First-principles data

GaInSb2 (#156) | SevenNet-l3i5 (machine-learned potential) | cell volume: 132.9 Å³ | number of formula units Z: 1
GaSi3C3N (Pm) | BEEF-vdW | unit cell volume: 85.72 Å³ | number of atoms in the cell: 8
Ge2Nb2Ni (#12) | PET-OMat-S (machine-learned potential) | unit cell volume: 309.4 Å³ | number of formula units Z: 4
Pd2Si2Sr (#129) | DFT (PBEsol) | volume of the unit cell (10 atoms): 180.7 Å³ | volume per atom: 18.07 Å³
betaII-lithium iron silicate | DFT (PBE) | volume of the conventional unit cell: 169.0 Å³ | number of atoms in the cell: 16
SbAlNP (R3m) | PET-OMAD-S (machine-learned potential) | unit cell volume (hexagonal axes): 197.2 Å³ | number of atoms in the cell: 12
zinc metastannate (#12) | r2SCAN meta-GGA | unit cell volume: 262.8 Å³ | number of formula units Z: 4
Ag3La2Si (#25) | AM05 | unit cell volume (Z = 1): 138.1 Å³
PRhSe (#198) | r2SCAN meta-GGA | unit cell volume: 197.6 Å³ | number of atoms in the cell: 12
Se5V (#63) | r2SCAN+rVV10 | unit cell volume: 572.6 Å³ | number of formula units Z: 4 | volume per atom: 23.86 Å³
manganese metagermanate ilmenite | DFT (PBEsol) | unit-cell volume (hexagonal axes): 313.9 Å³ | number of formula units Z: 6
AuAlO2 (I-42d) | r2SCAN+rVV10 | volume of the conventional unit cell (Z = 4): 204.2 Å³